{"compound": "rhombohedral KNa₂CrBr₆", "space_group": "R3, No. 146", "method": "r2SCAN+U+rVV10", "energy above hull [meV/atom]": 54, "density [g/cm³]": 3.48}
{"compound": "monoclinic V₂Pd₈Cu", "space_group": "C2/m, No. 12", "method": "DFT-r2SCAN", "nearest neighbours (V–Pd) [Å]": 2.64, "nearest neighbours (Pd–Cu) [Å]": 2.66}